Computed values

B2 YZn [Pm-3m] was studied in PBEsol, where its volume of the conventional unit cell equals 43.66 Å³, its number of atoms in the cell equals 2 and its volume per atom equals 21.83 Å³. Ba2MgO6Se [Fm-3m] was studied in r²SCAN+D4, where its volume of the conventional unit cell equals 501.7 Å³, its number of formula units Z equals 4 and its volume per atom equals 12.54 Å³.